monoclinic SrPd(PO4)2 (space group C2/c), evaluated at temperature T = 600 K by r2SCAN → third-order anharmonic force in classically sampled thermal configurations as a percent of the harmonic force 20, percentage of the inverse lifetime of heat-carrying phonons due to four-phonon collisions 19, coherence contribution to lattice thermal conductivity in percent 30
monoclinic B2O3 (space group Cc) by r2SCAN → density 3.27 g/cm3, energy above the lowest-energy combination of other phases 114 meV atom⁻¹, crystal binding energy relative to isolated atoms 6.61 eV atom⁻¹ [experimental value: B2O3 (amorphous, glass): density 1.83 g/cm³ (water-free reference density); B2O3 (phase not stated): cohesive energy 3145.7 kJ/mol (298 K, enthalpy of atomisation at 298.15 K)]